Task: estimate the HSE06 result for LaAgCdSb2 (space group P3m1, no. 156) (at a pressure of 3 GPa).
Answer: lowest Γ-point phonon frequency excluding acoustic modes (imaginary reported as negative) 49.22 cm⁻¹

Q: What does r²SCAN give for an isolated Cu solute atom in MnP-type NiGe (remark: it replaces Ni)?
A: The ΔH_soln (at solute saturation) is 0.45 eV and the solute-induced volume change is 2.7 Å³ per solute atom.

Q: What does HSE06 give for MgCaZn3O5 (space group Imm2)?
A: The computed direct band gap is 3.157 eV.

Task: estimate the optB88-vdW result for NaPd2H (space group Fd-3m, no. 227).
Answer: lowest Γ-point phonon frequency excluding acoustic modes (imaginary reported as negative) 15.55 cm⁻¹